Within r²SCAN, In₃₁CrO₃₂ [I4mm, #107] is found to have a ρ_calc of 5.92 g/cc, an energy above the convex hull of competing phases of 22 meV per atom and a cohesive energy per atom of 4.18 eV atom⁻¹. a-Si₀.₆₈Ge₀.₃₂O₂ was studied in r2SCAN+rVV10 (remark: a learned potential made the glass), where its volumetric mass density equals 2.668 g/cc, its E-modulus equals 58.603 GPa, its mean number of nearest neighbours around a cation equals 4.025, its average nearest-neighbor bond length equals 1.661 angstrom and its formation energy equals -2.568 eV atom⁻¹. ZrRuMnAl [F-43m, #216] (+1.6% uniaxial strain along [001]) was studied in GGA-PBEsol, where its ρ_calc equals 7.676 g/cc, its mean nearest-neighbor separation equals 2.681 angstrom, its shortest Al nearest-neighbour distance equals 2.681 angstrom, its longest Al bond length in the first coordination shell equals 2.681 angstrom and its mean strain normal to the load axis equals -0.536 %. a-Al₀.₇₉Hf₀.₁₆Ta₀.₀₅O₁.₆₃ was studied in r2SCAN+rVV10 (remark: a learned potential made the glass), where its density d equals 4.94 g/cc. Sr₂La₂O₅ [P2₁/m, #11] was studied in r²SCAN, where its ρ_calc equals 5.71 g/cc and its cohesive energy per atom equals 6.16 eV atom⁻¹. Within r²SCAN, ZnGeTeO₆ [P312, #149] is found to have a ρ_calc of 6.19 g/cc, an energy above the convex hull of competing phases of 5 meV per atom and a cohesive energy per atom of 4.16 eV atom⁻¹. beta-Hg2MoO4 [P21/c] was studied in r2SCAN+rVV10, where its ρ_calc equals 7.67 g/cc, its energy above the convex hull of competing phases equals 20 meV per atom and its cohesive energy per atom equals 4.08 eV atom⁻¹. ScFeIr₂ [Fm-3m, #225] was studied in r²SCAN, where its ρ_calc equals 13.40 g/cc, its energy above the convex hull of competing phases equals 97 meV per atom, its cohesive energy per atom equals 6.30 eV atom⁻¹ and its N(E_F) equals 0.23 per eV per atom. Within GGA-PBEsol, GdAgOSe [P4/nmm, #129] is found to have a ρ_calc of 8.360 g/cc, a mean nearest-neighbor separation of 2.507 angstrom, a unit-cell parameter a of 3.947 angstrom, a c lattice constant of 9.181 angstrom and an average distance from the Gd site to its 4 nearest neighbors of 2.273 angstrom. RhPdB [P21/m] was studied in r2SCAN+rVV10, where its ρ_calc equals 10.16 g/cc, its energy above the convex hull of competing phases equals 15 meV per atom, its cohesive energy per atom equals 5.86 eV atom⁻¹ and its N(E_F) equals 0.35 per eV per atom. Cs2TlCuGeTe4 [P212121] was studied in r²SCAN, where its ρ_calc equals 5.45 g/cc, its energy above the convex hull of competing phases equals 32 meV per atom and its cohesive energy per atom equals 2.86 eV atom⁻¹. FeMoN2 [P63/mmc] was studied in r²SCAN, where its ρ_calc equals 7.69 g/cc. Within r²SCAN, BaMgSn₂Se₆ [P-1, #2] is found to have a ρ_calc of 4.29 g/cc, an energy above the convex hull of competing phases of 92 meV per atom and a cohesive energy per atom of 3.50 eV atom⁻¹. Within r2SCAN+rVV10, amorphous Hf61Si39 oxide (remark: a learned potential made the glass) is found to have a density d of 6.66 g/cc. a-Sn₀.₅₉Hf₀.₂₉In₀.₁₂O₁.₉₄ was studied in r2SCAN+rVV10 (remark: a learned potential made the glass), where its volumetric mass density equals 7.456 g/cc, its E-modulus equals 138.215 GPa, its mean number of nearest neighbours around a cation equals 6.084, its average nearest-neighbor bond length equals 2.096 angstrom and its formation energy equals -2.320 eV atom⁻¹. CuAlSnF₇ [P2₁2₁2₁, #19] was studied in r2SCAN+rVV10, where its ρ_calc equals 4.28 g/cc, its energy above the convex hull of competing phases equals 129 meV per atom and its cohesive energy per atom equals 4.54 eV atom⁻¹.